Simulation summary

According to GGA-PBE, B4Dy2OsRe [Pmn21] has a ΔHf of -0.54 eV per atom.